DFT results

We ran DFT-r2SCAN on Hg$_2$Mo$_5$O$_{16}$ (#13) and found that its electron effective mass along an axis tilted 8 degrees from [10$\bar{1}$] is 1.8 m_0, its electron effective mass along an axis tilted 17 degrees from [101] is 6.9 m_0 and its electron effective mass along b is 7.5 m_0.

When Bi$_2$MgS$_4$ (#166) is calculated with r²SCAN+rVV10, the in-plane (ab) electron effective mass is 0.20 m_0 and the effective electron mass in the c direction is 23 m_0.

When nickel(II) carbonate (#33) is calculated with r²SCAN+U, the effective electron mass in the c direction is 12 m_0 and the electron effective mass along the a axis is 36 m_0.

When BiCuO$_3$ (#62) is calculated with DFT-r2SCAN, the electron effective mass along the a axis is 1.6 m_0, the electron effective mass along b is 1.9 m_0 and the effective electron mass in the c direction is 3.4 m_0.

We ran r²SCAN+rVV10 on C$_6$H$_8$B$_2$O$_4$ (#2) and found that its conduction-band effective mass at 19° to the b direction is 0.91 m_0, its conduction-band effective mass along the [1$\bar{1}$$\bar{1}$] axis is 1.8 m_0 and its electron effective mass along an axis tilted 20 degrees from [101] is 1.9 m_0.

We ran DFT-r2SCAN on GeO$_5$SrZr (#15) and found that its electron effective mass along b is 0.50 m_0, its electron effective mass along an axis tilted 3 degrees from [101] is 0.56 m_0 and its conduction-band effective mass along the [10$\bar{1}$] axis is 0.67 m_0.

We ran r²SCAN+rVV10 on Ba$_3$P$_4$W (#61) and found that its electron effective mass along the a axis is 0.97 m_0, its electron effective mass along b is 2.7 m_0 and its effective electron mass in the c direction is 3.1 m_0.

We ran r²SCAN+rVV10 on Bi2Po2S (R-3m) and found that its in-plane (ab) electron effective mass is 0.058 m_0 and its effective electron mass in the c direction is 0.067 m_0.

We ran r²SCAN+U on Yb2Co(SO4)2(TeO3)2 (P-1) and found that its electron effective mass at 14° from the a axis is 22 m_0 and its conduction-band effective mass 18° off the ac-plane normal is 34 m_0.

We ran DFT-r2SCAN on AcCs$_3$Nb$_2$O$_8$ (#164) and found that its in-plane (ab) electron effective mass is 0.85 m_0 and its effective electron mass in the c direction is 1.5 m_0.

When LiNaS$_4$W (#63) is calculated with r²SCAN+rVV10, the electron effective mass along the a axis is 1.1 m_0, the effective electron mass in the c direction is 1.3 m_0 and the electron effective mass along b is 3.5 m_0.

When Ca$_2$O$_{12}$Si$_4$Zr (#11) is calculated with DFT-r2SCAN, the electron effective mass along b is 2.9 m_0, the electron mass 13° off the ab-plane normal is 2.9 m_0 and the electron effective mass at 13° from the a axis is 4.2 m_0.

We ran r²SCAN+rVV10 on Sr3Br5Cl (P2/m) and found that its electron effective mass along b is 0.35 m_0, its electron effective mass along an axis tilted 32 degrees from [10$\bar{1}$] is 0.40 m_0 and its electron effective mass along an axis tilted 22 degrees from [101] is 0.43 m_0.

We ran DFT-r2SCAN on GdInO$_6$Te (#149) and found that its in-plane (ab) electron effective mass is 0.40 m_0 and its effective electron mass in the c direction is 0.44 m_0.

We ran r²SCAN+rVV10 on NaHgOsO4 (Cmcm) and found that its effective electron mass in the c direction is 3.0 m_0, its electron effective mass along the a axis is 3.3 m_0 and its electron effective mass along b is 7.8 m_0.

When AgCl$_7$Cs$_2$ (#139) is calculated with r²SCAN+rVV10, the in-plane (ab) electron effective mass is 0.35 m_0.

When Nd4Si3S12 (R3c) is calculated with DFT-r2SCAN, the in-plane (ab) electron effective mass is 12 m_0 and the effective electron mass in the c direction is 0.67 m_0.

When Ag$_2$Br$_8$PbPu (#2) is calculated with r²SCAN+rVV10, the electron effective mass along a direction 10° from [001] is 13 m_0 and the electron effective mass along an axis tilted 27 degrees from [1$\bar{1}$0] is 46 m_0.

We ran DFT-r2SCAN on ordered Hg$_{0.5}$Zn$_{0.5}$O (#166) and found that its in-plane (ab) electron effective mass is 0.52 m_0 and its effective electron mass in the c direction is 0.23 m_0.

When KYPuCl6 (P-31c) is calculated with r²SCAN+rVV10, the in-plane (ab) electron effective mass is 2.4 m_0 and the effective electron mass in the c direction is 11 m_0.

We ran DFT-r2SCAN on As$_2$N$_2$Th$_3$ (#12) and found that its electron effective mass along b is 0.21 m_0, its effective electron mass in the c direction is 0.32 m_0 and its electron effective mass perpendicular to the bc plane is 2.3 m_0.

We ran r²SCAN+rVV10 on CsRb2AlAs2 (Ibam) and found that its electron effective mass along the a axis is 0.21 m_0, its electron effective mass along b is 0.23 m_0 and its effective electron mass in the c direction is 0.25 m_0.

We ran r²SCAN+rVV10 on BaLaCuSe3 (Cmcm) and found that its electron effective mass along the a axis is 0.40 m_0, its electron effective mass along b is 0.83 m_0 and its effective electron mass in the c direction is 0.96 m_0.

We ran r²SCAN+U on RbSrTiF6 (Imma) and found that its electron effective mass along the a axis is 4.1 m_0.

We ran r²SCAN+U on SmMoO4 (C2/c) and found that its electron mass 17° off the ab-plane normal is 0.80 m_0, its electron effective mass along b is 1.3 m_0 and its electron effective mass at 17° from the a axis is 2.1 m_0.

When Cs4La3YS8 (R-3m) is calculated with r²SCAN+rVV10, the in-plane (ab) electron effective mass is 0.59 m_0 and the effective electron mass in the c direction is 0.66 m_0.

We ran r²SCAN+rVV10 on C$_8$H$_{10}$N$_2$OS (#2) and found that its electron effective mass along an axis tilted 14 degrees from [1$\bar{1}$1] is 1.8 m_0, its electron effective mass along an axis tilted 3 degrees from [011] is 3.0 m_0 and its electron effective mass along an axis tilted 26 degrees from [11$\bar{1}$] is 6.1 m_0.

We ran DFT-r2SCAN on BiO$_8$S$_2$Tl (#148) and found that its in-plane (ab) electron effective mass is 1.4 m_0 and its effective electron mass in the c direction is 0.94 m_0.

When GeBr3Cl (Pmn21) is calculated with r²SCAN+rVV10, the electron effective mass along the a axis is 1.0 m_0, the effective electron mass in the c direction is 3.4 m_0 and the electron effective mass along b is 13 m_0.

We ran DFT-r2SCAN on ZnIrNbO6 (zinc iridium niobium oxide) (P42nm) and found that its in-plane (ab) electron effective mass is 2.6 m_0.

We ran r²SCAN+rVV10 on Cl$_4$OsY$_4$ (#15) and found that its electron mass 8° off the ab-plane normal is 1.5 m_0, its electron effective mass at 8° from the a axis is 4.8 m_0 and its electron effective mass along b is 7.6 m_0.

When NNdO$_4$ (#54) is calculated with r²SCAN+rVV10, the effective electron mass in the c direction is 5.9 m_0 and the electron effective mass along the a axis is 8.1 m_0.